Computed values

Calculations on GaAl2Si4As3 (R3m) with r2SCAN+rVV10 yield a volume of 21.6 Å³/atom.
Calculations on Mg$_{2}$TaO$_{3}$ (C2/m) with PET-OMat-S (machine-learned potential) yield a volume of 10.3 Å³/atom.
With DFT (r2SCAN), we obtain for Ba2Mg6CuZn (Fm-3m) a volume of 27.8 Å³/atom.
With DFT (r2SCAN), we obtain for YAgSi (Pnma) a volume of 20.1 Å³/atom.
With SevenNet-0 (machine-learned potential), we obtain for Ni$_{2}$Co$_{7}$ (Immm) a volume of 10.8 Å³/atom.
Calculations on CdBeO$_{2}$ (I$\bar{4}$2d) with DFT (r2SCAN) yield a volume of 10.3 Å³/atom.
Calculations on YbS2Cl2 (P-1) with r2SCAN+rVV10 yield a volume of 24.4 Å³/atom.
With DFT (r2SCAN), we obtain for ordered Rb$_{0.5}$Li$_{0.5}$AcO$_{2}$ (Cmcm) a volume of 18.9 Å³/atom.